Calculated properties

Calculations on Rb2Be5F12 [C222] with r²SCAN+rVV10 yield a total magnetic moment per formula unit of 0.00 μB.

With r²SCAN+rVV10, we obtain for VBaF6 [R-3m] (remark: another spin order may be lower) a magnetic moment of 1.00 μB/formula unit.

Calculations on BeF2 (beryllium fluoride) [I-43m] with r²SCAN+rVV10 yield a net magnetic moment of 0.00 μB/formula unit.

Calculations on NbHfSi2 [Pmc21] with DFT (r2SCAN) yield a magnetic moment of 0.00 μB/formula unit.

Calculations on PtCoFe [P3m1] with DFT-PBE (remark: another spin order may be lower) yield a net magnetic moment of 4.72 μB/formula unit.

With DFT (r2SCAN), we obtain for Sn3Pt10Co2Ca [P4/mmm] a total magnetic moment per formula unit of 0.00 μ_B.

Calculations on LaHf3N4 [R-3m] with DFT (r2SCAN) yield a total spin moment of 0.00 μB/formula unit.

Calculations on Pt9Fe2Mn [P4/mmm] with DFT-PBEsol (remark: not the ground state) yield a total spin moment per formula unit of 12.87 μB.

With DFT (r2SCAN), we obtain for Al3Fe2Re5Sb2 [I4mm] (remark: the magnetic order is undecided) a magnetic moment of 0.00 μB/formula unit.

Calculations on Al2Mn2Ca4O11 [Fmmm] with r²SCAN+U yield a net magnetic moment of 0.00 μB per formula unit.

Calculations on Mg2Ge2As3P [C2] with r²SCANh yield a total spin moment of 0.00 μB/formula unit.

Calculations on V2MnBiTe2 [P-3m1] with r²SCAN+rVV10 yield a total spin moment per formula unit of 4.1 μB.

With DFT (r2SCAN), we obtain for GeI2 (germanium diiodide) [Fd-3m] a total magnetic moment of 0.00 μB per formula unit.

With DFT (r2SCAN), we obtain for CsCrAs2O7 [P-1] (remark: another spin order may be lower) a total magnetic moment per formula unit of 3.00 μB.

With r²SCAN+rVV10, we obtain for Ta2Nb4GaAl3 [Amm2] a total magnetic moment per formula unit of 0.00 μ_B.

Calculations on anti-ThCr2Si2-type BiEr2O2 with AM05+U (remark: other calculations of this phase find no net moment) yield a magnetic moment of 5.61 μB per formula unit.

Calculations on SnTi3N [Cmcm] with DFT (r2SCAN) yield a total magnetic moment of 0.00 μB per formula unit.

Calculations on Sn2BO3I [P321] with r²SCAN+rVV10 yield a magnetic moment of 0.00 μB/formula unit.

With r²SCAN+rVV10, we obtain for ZnIn2SnO6 [R3] a total spin moment per formula unit of 0.00 μB.

Calculations on Ga3Co3V2 [Immm] with DFT (LDA) (remark: the magnetic order is undecided) yield a net moment per formula unit of 0.05 μB.

Calculations on PtCo2W [I-4m2] with DFT (r2SCAN) yield a total magnetic moment of 2.58 μB per formula unit.

With hybrid DFT (HSE06), we obtain for SiC (silicon carbide) [P-3m1] a magnetic moment of 0.00 μB/formula unit.

With r²SCAN+rVV10, we obtain for CdTe2 [Pbca] a magnetic moment of 0.00 μB per formula unit.

With r²SCAN+U, we obtain for Os3CuO8 [Cmmm] (remark: the magnetic order is undecided) a total magnetic moment per formula unit of 1.06 μB.